Calculated properties

Calculations on Fe2BiSbO8 (#71) (+0.8% strain applied along the [100] axis) with SevenNet-0 (machine-learned potential) (remark: without LO-TO splitting) yield a highest phonon wavenumber at q = 0 (without LO–TO splitting) of 646 cm^-1.
Calculations on Cu2MnSiSSe3 (#8) with PET-OMat-S (machine-learned potential) (remark: without LO-TO splitting) yield a highest phonon wavenumber at q = 0 (without LO–TO splitting) of 434 cm^-1.
With PBEsol, we obtain for RaPdI6 (#166) (remark: without LO-TO splitting) a highest phonon wavenumber at q = 0 (without LO–TO splitting) of 179 cm^-1.
With PET-OMat-S (machine-learned potential), we obtain for Ag2Cd2In2TeSe5 (#1) (remark: without LO-TO splitting) a highest phonon wavenumber at q = 0 (without LO–TO splitting) of 205 cm^-1.